Simulation summary

Cd substituting for Na in NaBTiO4 [I-4] (1 in 5) was studied in r²SCAN+rVV10, where its total magnetization of the cell equals 1 μB and its largest local spin magnetic moment μ_spin equals 0.324 μB. Cu substituting for Cd (site 1 of 3) in MgCd7O8 [P3m1] (7.14% Cu) was studied in SCAN+rVV10, where its total magnetization of the cell equals 1.062 μB and its largest local spin magnetic moment μ_spin equals 0.726 μB. A cadmium substitutional on indium (Cd(In)) in In6Ga2PtO8 [Fm-3m, no. 225] (substituted fraction x = 1/12) was studied in DFT (r2SCAN), where its total magnetization of the cell equals 1 μB and its largest local spin magnetic moment μ_spin equals 0.066 μB. Within SCAN+rVV10, a silver substitutional on calcium (Ag(Ca)) in CaLa2HfO6 [P2_1/c, no. 14] (substituted fraction x = 1/4) is found to have a total magnetization of the cell of 1 μB and a largest local spin magnetic moment μ_spin of 0.459 μB.